Simulation summary

Sc3Ga4 [Immm] by r2SCAN (remark: the magnetic order is undecided) => net magnetic moment 0.00 μB per formula unit
orthorhombic SrAu2 [Imma] by r2SCAN+rVV10 => total magnetic moment 0.00 μB per formula unit
orthorhombic FeCo4Pt3 [Immm] by r2SCAN => total magnetic moment per formula unit 11.99 μB
monoclinic K4IrS4 [C2/m] by optB88-vdW (remark: not the ground state) => total magnetic moment per formula unit 3.00 μB
Ti2MoVN4 [P3m1] by HSE06 (remark: another spin order may be lower) => total spin moment 3.26 μB per formula unit
La3AlO [Pm-3m] by SCAN => net moment per formula unit 0.00 μB
Rb3Co2PaO6 [C2/m] by r2SCAN+U => net magnetisation per formula unit 6.0 μB
monoclinic Cu2CdGeTe2S2 [C2] by HSE06 => magnetic moment 0.00 μB per formula unit
tetragonal CsNb2Cl5 [I4mm] by r2SCAN+rVV10 => total spin moment per formula unit 0.00 μB
orthorhombic Ga2(SO4)F4 [I222] by r2SCAN0 => total magnetic moment 0.00 μB/formula unit
simple cubic BaBiO3 by r2SCAN => net moment 0.00 μB/formula unit
tetragonal TlYSe4 [I4/mcm] by r2SCAN+rVV10 => total magnetic moment 0.00 μB per formula unit
NbV6Os [Pm-3] by r2SCAN => net magnetic moment 0.00 μB per formula unit
tetragonal Sr2TiReO6 [I4/m] by r2SCAN+U => net magnetic moment 0.00 μB/formula unit
trigonal MoZnInF6 [P312] by r2SCAN => net moment per formula unit 3.00 μB
monoclinic NiO(OH) [P21] by r2SCAN+U => net magnetisation per formula unit 1.0 μB
Rb2MnCl5 [P4/mmm] by r2SCAN+U+rVV10 => net magnetisation per formula unit 0.00 μB
rhombohedral Y2ScVO6 [R3] by r2SCAN+U => magnetic moment 0.00 μB per formula unit
MgMnBr6 [R3] by r2SCAN+rVV10 => total spin moment per formula unit 3.00 μB
cubic NiIrP [F-43m] by r2SCAN => net moment per formula unit 0.00 μB
Cr2O(PO4)2 [Pnma] by r2SCAN+U => total spin moment 4.00 μB/formula unit
LaYRu6Sn4 [P6/mmm] by PBE (remark: doubtful; another spin order may be lower) => net moment 2.17 μB/formula unit
trigonal Ni2PdO3 [P-3m1] by r2SCAN+U+rVV10 => net magnetic moment 0.00 μB per formula unit
tetragonal MnRh2Sb by HSE06 => total magnetic moment 4.70 μB/formula unit